{"formula": "amorphous Se-Sb-Ge (17 at.% Sb and 9 at.% Ge, balance Se)", "xc": "r2SCAN+rVV10", "remark": "a learned potential made the glass", "vibrational entropy (300 K) [k_B per atom]": 5.23, "ZPVE [meV atom⁻¹]": 24.5}
{"formula": "Y3FeB7 (yttrium iron boride)", "sg": "Cmcm", "xc": "DFT (r2SCAN)", "formation energy relative to the convex hull [meV atom⁻¹]": 0.0, "cohesion energy [eV atom⁻¹]": 6.09, "D(E_F) [per eV per atom]": 0.18, "γ_bare [mJ/(mol K²)]": 4.6, "D_calc [g/cm3]": 5.30}
{"formula": "CuGa3As2Te2", "sg": "P-4m2", "xc": "r2SCAN, harmonic, at constant volume", "constant-volume heat capacity at 298 K (r2SCAN, harmonic approximation) [J/(mol K)]": 188.8}
{"formula": "Zr-W-Co compound Zr2WCo3", "sg": "R-3m", "xc": "DFT (r2SCAN)", "formation energy relative to the convex hull [meV atom⁻¹]": 101, "cohesion energy [eV atom⁻¹]": 5.72, "D(E_F) [per eV per atom]": 0.72, "γ_bare [mJ/(mol K²)]": 10.14, "D_calc [g/cm3]": 9.97, "ΔE_f with SOC [eV atom⁻¹]": -0.128}
{"formula": "Cu5GaO4 (copper gallium oxide)", "sg": "P-3m1", "xc": "PET-MAD, harmonic, at constant volume, on a structure that the potential relaxed and DFT didn't", "lattice specific heat C_v at 298 K (harmonic phonons, ML potential) [J/(mol K)]": 201}
{"formula": "CaRhAs (calcium rhodium arsenide)", "sg": "P213", "xc": "DFT (r2SCAN)", "formation energy relative to the convex hull [meV atom⁻¹]": 53, "cohesion energy [eV atom⁻¹]": 4.42, "D(E_F) [per eV per atom]": 0.23, "γ_bare [mJ/(mol K²)]": 1.59, "D_calc [g/cm3]": 5.62}
{"formula": "SrMgSi (strontium magnesium silicide)", "sg": "Pnma", "xc": "DFT (r2SCAN)", "constant-volume heat capacity at 50 K [J/(mol K)]": 18.6, "constant-volume heat capacity at 100 K [J/(mol K)]": 45.0, "constant-volume heat capacity at 200 K [J/(mol K)]": 64.5, "constant-volume heat capacity at 298 K [J/(mol K)]": 69.9, "constant-volume heat capacity at 600 K [J/(mol K)]": 73.5, "constant-volume heat capacity at 1000 K [J/(mol K)]": 74.4}
{"formula": "RbNdTe2 (rubidium neodymium telluride)", "sg": "R-3m", "xc": "r2SCAN+rVV10", "vibrational contribution to the entropy at 50 K [J/(mol K)]": 37.6, "vibrational contribution to the entropy at 100 K [J/(mol K)]": 89.6, "vibrational contribution to the entropy at 200 K [J/(mol K)]": 153.2, "vibrational contribution to the entropy at 298 K [J/(mol K)]": 192.0, "vibrational contribution to the entropy at 600 K [J/(mol K)]": 261.2, "vibrational contribution to the entropy at 1000 K [J/(mol K)]": 312.0}
{"formula": "Ti-Mn-Ga compound Ti6Mn5Ga", "sg": "Immm", "xc": "DFT (r2SCAN)", "formation energy relative to the convex hull [meV atom⁻¹]": 26, "cohesion energy [eV atom⁻¹]": 4.10, "D(E_F) [per eV per atom]": 0.89, "γ_bare [mJ/(mol K²)]": 25.3, "D_calc [g/cm3]": 6.00}
{"formula": "TiCoB (titanium cobalt boride)", "sg": "Pnma", "xc": "DFT (r2SCAN)", "formation energy relative to the convex hull [meV atom⁻¹]": 77, "cohesion energy [eV atom⁻¹]": 5.82, "D(E_F) [per eV per atom]": 0.54, "γ_bare [mJ/(mol K²)]": 3.81, "D_calc [g/cm3]": 6.37}
{"formula": "Ir3S8 (iridium sulfide)", "sg": "R-3", "xc": "DFT (r2SCAN)", "formation energy relative to the convex hull [meV atom⁻¹]": 0.0, "cohesion energy [eV atom⁻¹]": 4.53, "D(E_F) [per eV per atom]": 0.05, "γ_bare [mJ/(mol K²)]": 1.3, "D_calc [g/cm3]": 7.53, "ΔE_f with SOC [eV atom⁻¹]": -0.434}
{"formula": "B2 FeRh", "sg": "Pm-3m", "xc": "r2SCAN, quasi-harmonic to first order, at constant pressure, with the electrons' part, if any", "heat capacity at constant pressure at 300 K (r2SCAN) [J/(mol K)]": 48.4}
{"formula": "La4Y3ScTe8 (lanthanum yttrium scandium telluride)", "sg": "R-3m", "xc": "r2SCAN+rVV10", "formation energy relative to the convex hull [meV atom⁻¹]": 25, "cohesion energy [eV atom⁻¹]": 5.05, "D(E_F) [per eV per atom]": 0.63, "γ_bare [mJ/(mol K²)]": 23.7, "D_calc [g/cm3]": 6.37, "ΔE_f with SOC [eV atom⁻¹]": -1.650}
{"formula": "CaVO2 (calcium vanadium oxide)", "sg": "R-3m", "xc": "r2SCAN+U", "constant-volume heat capacity at 50 K [J/(mol K)]": 4.8, "constant-volume heat capacity at 100 K [J/(mol K)]": 26.4, "constant-volume heat capacity at 200 K [J/(mol K)]": 63.6, "constant-volume heat capacity at 298 K [J/(mol K)]": 80.0, "constant-volume heat capacity at 600 K [J/(mol K)]": 94.4, "constant-volume heat capacity at 1000 K [J/(mol K)]": 97.6}
{"formula": "Ti-Co-Cu compound Ti3Co2Cu", "sg": "P4/mmm", "case": "-3% biaxial strain in the (001) plane", "xc": "PBEsol+DMFT", "Sommerfeld constant [mJ/(mol K²)]": 29.220}
{"formula": "AlPO4", "sg": "I-4", "observed": "AlPO4 (berlinite (α)): heat capacity = 93.18 J/(mol K)", "xc": "DFT (r2SCAN)", "constant-volume heat capacity at 50 K [J/(mol K)]": 15.0, "constant-volume heat capacity at 100 K [J/(mol K)]": 34.8, "constant-volume heat capacity at 200 K [J/(mol K)]": 67.2, "constant-volume heat capacity at 298 K [J/(mol K)]": 90.0, "constant-volume heat capacity at 600 K [J/(mol K)]": 124.8, "constant-volume heat capacity at 1000 K [J/(mol K)]": 139.2}